{"compound": "strontium calcium tungsten oxide (Sr₂CaWO₆)", "space_group": "I4/m, #87", "system": "hole carriers", "method": "r2SCAN + spin-orbit coupling", "600 K Seebeck coefficient when doped to 1e+18 carriers per cubic centimeter [μV K⁻¹]": 860, "600 K Seebeck coefficient when doped to 1e+19 carriers per cubic centimeter [μV K⁻¹]": 662, "600 K Seebeck coefficient when doped to 1e+20 carriers per cubic centimeter [μV K⁻¹]": 464, "600 K Seebeck coefficient when doped to 1e+21 carriers per cubic centimeter [μV K⁻¹]": 265}
{"compound": "silicon phosphide", "space_group": "R3̄m, #166", "system": "negative charge carriers (e⁻)", "method": "HSE06 + spin-orbit coupling", "600 K Seebeck coefficient when doped to 1e+18 carriers per cubic centimeter [μV K⁻¹]": -661, "600 K Seebeck coefficient when doped to 1e+19 carriers per cubic centimeter [μV K⁻¹]": -463, "600 K Seebeck coefficient when doped to 1e+20 carriers per cubic centimeter [μV K⁻¹]": -272, "600 K Seebeck coefficient when doped to 1e+21 carriers per cubic centimeter [μV K⁻¹]": -115}
{"compound": "KVO₂(SeO₄)·3H₂O", "space_group": "P2₁, #4", "system": "negative charge carriers (e⁻)", "method": "HSE06 + spin-orbit coupling", "600 K Seebeck coefficient when doped to 1e+18 carriers per cubic centimeter [μV K⁻¹]": -779, "600 K Seebeck coefficient when doped to 1e+19 carriers per cubic centimeter [μV K⁻¹]": -581, "600 K Seebeck coefficient when doped to 1e+20 carriers per cubic centimeter [μV K⁻¹]": -382, "600 K Seebeck coefficient when doped to 1e+21 carriers per cubic centimeter [μV K⁻¹]": -182}
{"compound": "yttrium fluoride", "space_group": "P3̄c1, #165", "system": "hole carriers", "method": "r2SCAN + spin-orbit coupling", "600 K Seebeck coefficient when doped to 1e+18 carriers per cubic centimeter [μV K⁻¹]": 766, "600 K Seebeck coefficient when doped to 1e+19 carriers per cubic centimeter [μV K⁻¹]": 568, "600 K Seebeck coefficient when doped to 1e+20 carriers per cubic centimeter [μV K⁻¹]": 371, "600 K Seebeck coefficient when doped to 1e+21 carriers per cubic centimeter [μV K⁻¹]": 185}
{"compound": "MgZn4Te5", "space_group": "P3m1", "system": "electrons", "method": "r2SCAN + spin-orbit coupling", "600 K Seebeck coefficient when doped to 1e+18 carriers per cubic centimeter [μV K⁻¹]": -373, "600 K Seebeck coefficient when doped to 1e+19 carriers per cubic centimeter [μV K⁻¹]": -200, "600 K Seebeck coefficient when doped to 1e+20 carriers per cubic centimeter [μV K⁻¹]": -99}
{"compound": "calcium vanadium nitride (Ca₂VN₃)", "space_group": "C2/c, #15", "system": "hole carriers", "method": "HSE06 + spin-orbit coupling", "600 K Seebeck coefficient when doped to 1e+18 carriers per cubic centimeter [μV K⁻¹]": 724, "600 K Seebeck coefficient when doped to 1e+19 carriers per cubic centimeter [μV K⁻¹]": 526, "600 K Seebeck coefficient when doped to 1e+20 carriers per cubic centimeter [μV K⁻¹]": 330, "600 K Seebeck coefficient when doped to 1e+21 carriers per cubic centimeter [μV K⁻¹]": 142}
{"compound": "Ag₂Zn₂TeO₆", "space_group": "C2/m, #12", "system": "negative charge carriers (e⁻)", "method": "r2SCAN + spin-orbit coupling", "600 K Seebeck coefficient when doped to 1e+18 carriers per cubic centimeter [μV K⁻¹]": -483, "600 K Seebeck coefficient when doped to 1e+19 carriers per cubic centimeter [μV K⁻¹]": -288, "600 K Seebeck coefficient when doped to 1e+20 carriers per cubic centimeter [μV K⁻¹]": -116}
{"compound": "Hg2Ge2As3P", "space_group": "C2", "system": "electrons", "method": "r2SCAN + spin-orbit coupling", "remark": "The undoped crystal's own electrons and holes change the coefficient by 10 μV/K or more up to 10¹⁸ per cm³ at 300 K, up to 10¹⁹ at 600 K and up to 10¹⁹ at 900 K, and the second set's often at heavier doping and lower temperature too. Those values hang on the gap, and on giving electrons and holes the same relaxation time. r2SCAN usually makes a gap too narrow. HSE06 gives these bands a gap of 0.04 eV", "600 K Seebeck coefficient when doped to 1e+18 carriers per cubic centimeter [μV K⁻¹]": -49, "600 K Seebeck coefficient when doped to 1e+19 carriers per cubic centimeter [μV K⁻¹]": -83, "600 K Seebeck coefficient when doped to 1e+20 carriers per cubic centimeter [μV K⁻¹]": -102}
{"compound": "GeSi3O8", "space_group": "P3221", "system": "holes", "method": "HSE06 + spin-orbit coupling", "remark": "The holes are so heavy that they may hop rather than move in bands, which the calculation assumes", "600 K Seebeck coefficient when doped to 1e+18 carriers per cubic centimeter [μV K⁻¹]": 849, "600 K Seebeck coefficient when doped to 1e+19 carriers per cubic centimeter [μV K⁻¹]": 651, "600 K Seebeck coefficient when doped to 1e+20 carriers per cubic centimeter [μV K⁻¹]": 452, "600 K Seebeck coefficient when doped to 1e+21 carriers per cubic centimeter [μV K⁻¹]": 256}
{"compound": "wurtz-stannite Cu₂CdSiSe₄", "system": "hole carriers", "method": "r2SCAN + spin-orbit coupling", "remark": "The undoped crystal's own electrons and holes change the coefficient by 10 μV/K or more up to 10¹⁸ per cm³ at 900 K, and the second set's often at heavier doping and lower temperature too. Those values hang on the gap, and on giving electrons and holes the same relaxation time. r2SCAN usually makes a gap too narrow. HSE06 gives these bands a gap of 1.53 eV", "600 K Seebeck coefficient when doped to 1e+18 carriers per cubic centimeter [μV K⁻¹]": 630, "600 K Seebeck coefficient when doped to 1e+19 carriers per cubic centimeter [μV K⁻¹]": 435, "600 K Seebeck coefficient when doped to 1e+20 carriers per cubic centimeter [μV K⁻¹]": 254, "600 K Seebeck coefficient when doped to 1e+21 carriers per cubic centimeter [μV K⁻¹]": 125}
{"compound": "Ga₄SnSb₂Se", "space_group": "I4̄2m, #121", "system": "negative charge carriers (e⁻)", "method": "HSE06 + spin-orbit coupling", "600 K Seebeck coefficient when doped to 1e+18 carriers per cubic centimeter [μV K⁻¹]": -390, "600 K Seebeck coefficient when doped to 1e+19 carriers per cubic centimeter [μV K⁻¹]": -218, "600 K Seebeck coefficient when doped to 1e+20 carriers per cubic centimeter [μV K⁻¹]": -94}
{"compound": "Ca₂BN₂Cl", "space_group": "Pnma, #62", "system": "negative charge carriers (e⁻)", "method": "HSE06 + spin-orbit coupling", "600 K Seebeck coefficient when doped to 1e+18 carriers per cubic centimeter [μV K⁻¹]": -477, "600 K Seebeck coefficient when doped to 1e+19 carriers per cubic centimeter [μV K⁻¹]": -282, "600 K Seebeck coefficient when doped to 1e+20 carriers per cubic centimeter [μV K⁻¹]": -115}